We ran r2SCAN+rVV10 on ScVAsSe2 (P2/m) (remark: the magnetic order is undecided) and found that its net magnetic moment is 0.29 μB per formula unit. We ran PBE on LaCdTl (P6_3mc) and found that its magnetic moment is 0.00 μB/formula unit. We ran r2SCAN+rVV10 on Cu2NbSe4 (P-42m) and found that its total spin moment per formula unit is 0.66 μB. When Ru2CrGe (Fm-3m) is calculated with r²SCAN, the total magnetic moment per formula unit is 0.00 μB. We ran r2SCAN+D4 on Ge8Te7S (P-1) and found that its net magnetisation per formula unit is 0.00 Bohr magnetons. When Cu3VTe3Se (R3m) is calculated with HSE06, the total spin moment per formula unit is 0.00 μB. When BaSrCo4O8 (Imm2) is calculated with r²SCAN, the magnetic moment is 0.00 μB per formula unit. We ran r²SCAN on LiIn4Se5 (R-3m) and found that its magnetic moment per formula unit is 0.00 μB. When CoNi3Cu2 (P2/m) is calculated with LDA (VWN) (remark: another spin order may be lower), the net magnetic moment is 2.94 μB/formula unit. We ran r2SCAN+D4 on AlOCl (Pmmn) and found that its net moment is 0.00 μB/formula unit. We ran r2SCAN+U on CaCu2V2O8 (P21/c) (remark: the magnetic order is undecided) and found that its net magnetic moment is 0.00 μB per formula unit. When Sr3Nb4O12 (Im-3) is calculated with r²SCAN, the total magnetic moment per formula unit is 0.00 μB. When Cu2Sb-type MnAlGe (P4/nmm) is calculated with rSCAN, the magnetic moment is 2.16 μB per formula unit. We ran r²SCAN on Ti5BiSb4 (P-3m1) and found that its net moment per formula unit is 0.00 μB. When La2BiV3O12 (P-1) is calculated with r²SCAN, the total spin moment per formula unit is 0.00 μB. We ran r2SCAN+U on SrLa2CoO6 (P2_1) (remark: the magnetic order is undecided) and found that its total magnetic moment is 0.00 μB/formula unit.